First-principles data

PET-OMat-S (machine-learned potential) gives rhombohedral Ga₇N₆Sb in R3m, #160 a cell volume V (hexagonal axes, 42 atoms) of 617.0 Å³.

SevenNet-l3i5 (machine-learned potential) predicts that tetragonal Pd₈Sn in I4/mmm, #139 has a cell volume V (Z = 2) of 288.6 Å³.

PBEsol predicts that cubic GeNa₄O₄ in P4̄3m, #215 has a cell volume V of 118.5 Å³, a number of atoms in the cell of 9 and a volume per atom of 13.17 Å³.

r²SCAN gives orthorhombic Br₂Cl₃IK₂S in Fmm2, #42 a cell volume V (Z = 4) of 1086 Å³.

r²SCAN gives monoclinic AsGa₂In₂P₃ in C2, #5 a cell volume V (16 atoms) of 375.2 Å³ and a volume per atom of 23.45 Å³.

PBEsol predicts that rhombohedral O₆Ti₃V in R3, #146 has a cell volume V (hexagonal axes, Z = 3) of 301.3 Å³ and a volume per atom of 10.04 Å³.

rVV10 gives tetragonal Cu₂GeSe₄Zn in I4̄, #82 a cell volume V of 369.4 Å³, a number of formula units Z of 2 and a volume per atom of 23.09 Å³.

PET-MAD-S 1.6 (machine-learned potential) predicts that HfMoN2 in P-6m2 has a cell volume V of 50.32 Å³, a number of atoms in the cell of 4 and a volume per atom of 12.58 Å³.